Calculated properties

Formula & Space group & Method & Remark & Result \\
\hline
PbTi2NbO6 & R32 & DFT-PBE & - & volume of the conventional unit cell (hexagonal axes) 359.8 Å³; number of atoms in the cell 30 \\
V10Re3Fe3Sb2 & I4/mmm & DFT (r2SCAN) & - & volume of the conventional unit cell 536.0 Å³; number of formula units Z 2 \\
Ba2SnPbO6 & P4/mmm & SevenNet-l3i5 (machine-learned potential) & - & unit-cell volume 156.4 Å³; number of formula units Z 1 \\
InAlPSb & Pmm2 & DFT-PBEsol & - & unit cell volume 214.5 Å³; number of formula units Z 2; volume per atom 26.81 Å³ \\
HfSeI2 & R3m & hybrid DFT (HSE06) & - & volume of the unit cell (hexagonal axes) 450.3 Å³; number of formula units Z 3 \\
IrRh & Pmmn & hybrid DFT (HSE06) & - & conventional cell volume (Z = 2) 54.84 Å³ \\
CoRhIr2 & P4mm & DFT (r2SCAN) & - & unit cell volume 53.36 Å³; number of formula units Z 1 \\
HfTiNS & P63mc & HSEsol+SOC & - & unit cell volume (Z = 2) 102.9 Å³ \\
MgHg7S5Se3 & P3m1 & DFT-PBEsol & - & volume of the unit cell 422.5 Å³; number of formula units Z 1 \\
Mg2Ir & I4/mmm & revTPSS & - & cell volume V (Z = 2) 98.70 Å³ \\
CaZrNb2B8 & Immm & DFT-PBEsol & - & cell volume V (24 atoms) 235.1 Å³ \\
La4Ti3O12 & R-3 & r2SCAN+rVV10 & - & cell volume (hexagonal axes) 695.4 Å³; number of atoms in the cell 57 \\
Zn2SeTe & R3m & Stillinger-Weber (force field) & - & unit cell volume (hexagonal axes) 307.7 Å³; number of atoms in the cell 12 \\
LiFeCl4 & Cmmm & DFT-PBEsol & doubtful: it relaxed to a cell whose proportions differ from the given one's by over 8% & unit cell volume (Z = 2) 244.2 Å³ \\
GdTiMoO6 & Pmc21 & r2SCAN+U & - & unit cell volume (Z = 4) 426.2 Å³ \\
ScZr4Si3 & I4/mcm & DFT (r2SCAN) & - & unit cell volume (Z = 4) 614.7 Å³ \\
AlB5N3P3 & Amm2 & PBE+D3(BJ) & - & cell volume 299.9 Å³; number of formula units Z 2 \\
Mg4ZnSe5 & R3m & HSEsol & - & unit-cell volume (hexagonal axes) 753.9 Å³; number of formula units Z 3 \\
SnGeO4 & Pmn21 & SevenNet-0 (machine-learned potential) & - & unit cell volume (12 atoms) 133.7 Å³ \\
BaSrTh2N4 & P63/mmc & r2SCAN+rVV10 & - & conventional cell volume 300.3 Å³; number of atoms in the cell 16 \\
L1₂-ordered Pd3Ag & - & DFT (r2SCAN) & - & unit cell volume 61.80 Å³; number of atoms in the cell 4; volume per atom 15.45 Å³ \\
CoIn2 & I4/mcm & HISS & doubtful & conventional cell volume 223.8 Å³; number of formula units Z 4 \\
L12 SnPt3 & Pm-3m & r2SCAN+rVV10 & - & unit-cell volume 64.73 Å³; number of atoms in the cell 4; volume per atom 16.18 Å³ \\
HfNb3Re2B4 & Amm2 & DFT (r2SCAN) & - & volume of the conventional unit cell (20 atoms) 244.2 Å³ \\
MgZn4Se4Te & Imm2 & DFT (r2SCAN) & - & unit cell volume 491.3 Å³; number of formula units Z 2 \\
Sb4SiS7 & P-3m1 & HSE06+D3 & - & unit cell volume 263.2 Å³; number of formula units Z 1; volume per atom 21.93 Å³ \\
Ca5IBr4F5 & P4/n & r2SCAN+rVV10 & - & cell volume V 630.9 Å³; number of formula units Z 2 \\
CsRbZn2P2 & P-3m1 & PET-OMat-S (machine-learned potential) & - & volume of the conventional unit cell 168.6 Å³; number of formula units Z 1 \\
L21 HfPd2In & - & LAK & - & conventional cell volume (16 atoms) 296.0 Å³; volume per atom 18.50 Å³ \\
LiAgF2 & P4/mmm & DFT (r2SCAN) & - & cell volume V (Z = 1) 52.16 Å³ \\
rock-salt barium selenide & Fm-3m & PBE+D3 & - & unit cell volume (8 atoms) 295.2 Å³ \\
GaAl2B2N5 & Cm & r2SCAN+D3(BJ)-ATM & - & volume of the conventional unit cell (Z = 2) 171.9 Å³ \\